Simulation summary

crystal & symmetry & system & theory & result \\
\hline
Mg3ZnO4 & P-43m & at 300 K & r²SCAN & phonon frequency below which 50% of the heat is carried 105 cm^-1; phonon frequency below which 90% of the heat is carried 264 cm^-1 \\
Cu3TaSe3S & R3m, #160 & temperature: 600 K & r²SCAN & lattice contribution to the thermal conductivity parallel to a 2.4 W/(m K); b-axis lattice thermal conductivity 2.4 W/(m K); κL,c 2.2 W/(m K) \\
C18H42N4O4 & P-1, #2 & - & r2SCAN+rVV10 & hydrostatic pressure coefficient of the energy gap 4.2 meV/GPa; theoretical volumetric deformation potential of the energy gap -0.06 eV; theoretical slope of the minimum direct gap vs. ln(V/V0) -0.06 eV; incompressibility K 13.5 GPa \\
YSc3Pt2 & Pmc21 & - & r²SCAN & modulus of elasticity in shear 27.2 GPa; elastic modulus (E) 74.3 GPa; negative ratio of transverse to axial strain 0.37; ρ 7.92 g/cm3; incompressibility K 92.9 GPa; AU 0.27 \\
InTaOI4 & C2, #5 & - & r2SCAN+rVV10 & theoretical direct band gap with SOC 0.52 eV \\
Sr(SCN)2 & C2/c, #15 & native N interstitial (N_i) & HSE06 & (+1/0) donor level above the valence band 1.42 eV; (+1/0) donor level below the conduction band 3.59 eV \\
thulium copper tungsten oxide (TmCuW2O8) & P2/c, #13 & - & r²SCAN & ρ 8.45 g/cm3; E_hull (compound itself excluded from the hull) 9 meV per atom \\
Bi12GeO20 & I23, #197 & - & r²SCAN & effective e33 along the optimum direction 1.25 C/m²; maximum longitudinal piezoelectric strain coefficient 24.7 pC/N; largest shear piezoelectric strain coefficient 42.8 pC/N; magnitude of dh 0.0 pC/N; largest longitudinal piezoelectric voltage constant 65.4 mV m/N; highest thickness coupling coefficient k_t² 4.7 % \\
silver indium fluoride (Ag3InF6) & P21/c, #14 & - & r2SCAN shifted to the HSE06 gap & theoretical energy difference ΔE (absorption onset minus band gap) 0.63 eV; direct-transition absorption onset at α = 10 × 10⁴ cm⁻¹ 5.94 eV; absorption coefficient at 589 nm from direct transitions 0.00 per μm; ideal solar cell efficiency η (thickness L = 0.5 μm, direct absorption) 2.5 % \\
barium magnesium sulfide (BaMgS2) & P21/c, #14 & - & HSE06 & theoretical bandgap 3.24 eV \\
Li4FeO(PO4)2 & C2/m, #12 & - & r2SCAN+U & plasma energy ħω_p 0.31 eV; Fermi velocity vF (rms) 0.61 ×10⁵ m/s; resistivity–mean free path product (ρλ) 378 ×10⁻¹⁶ Ω m²; lowest Drude plasma frequency 0.09 eV; max. plasma freq. 0.51 eV; figure of merit ρλ along the optimal transport axis 157 ×10⁻¹⁶ Ω m² \\
hafnium zirconium tantalum nitride (HfZr2TaN) & P4/mmm, #123 & - & r²SCAN & density of states at the Fermi energy including spin-orbit interaction 0.57 per eV per atom; SOC-corrected cohesive energy 6.64 eV atom⁻¹ \\